Calculated properties

Task: estimate the r2SCAN result for ZnPd2Ti3 (space group P4mm).
Answer: density 7.534 g/cm³, avg. NN distance rNN 2.683 Å, length of lattice vector a 3.086 Å, cell length c 9.766 Å and average distance from the Ti site to the atoms in its nearest-neighbour shell 2.906 Å

Task: estimate the a learned potential result for amorphous Y45Si33Al22 oxide.
Answer: density 3.860 g/cm³, number density 75.708 atoms/nm³ and average cation coordination number 5.278